Simulation summary

## monoclinic ordered Mg0.25Zn0.75O [Cm, no. 8]
r2SCAN, of the electrons alone, at long wavelengths results
Δn: 0.016
refractive index n: 1.953